Computed values

When IrCu5Al6 [Immm] is calculated with r2SCAN, the imaginary part of the interband dielectric function at 0.5 eV is 48, the imaginary part of the interband dielectric function at 0.75 eV is 36, the imaginary part of the interband dielectric function at 1 eV is 36, the imaginary part of the interband dielectric function at 1.25 eV is 35, the imaginary part of the interband dielectric function at 1.5 eV is 33 and the imaginary part of the interband dielectric function at 2 eV is 28.

When KTl2SbF6 [P2_1/c, #14] is calculated with r2SCAN, the electric field gradient Vzz at K is -1.42 ×10²¹ V/m², the asymmetry parameter of the electric field gradient at K is 0.15, the magnitude of the K quadrupole coupling constant is 2.06 MHz, the highest ν_NQR(K) is 1.04 MHz, the electric field gradient Vzz at Tl is -3.63 ×10²¹ V/m² and the asymmetry parameter of the electric field gradient at Tl is 0.79.

When a sheet of Zr2TaSnSe8 [Pm] (2 layers) is calculated with HSE06+D3(BJ), the theoretical E_gap is 0.0 eV.

We ran r2SCAN on LaRuF6 [Fm-3m, #225] and found that its hull distance is 116 meV per atom, its cohesion energy is 5.00 eV per atom and its ρ is 3.65 g/cc.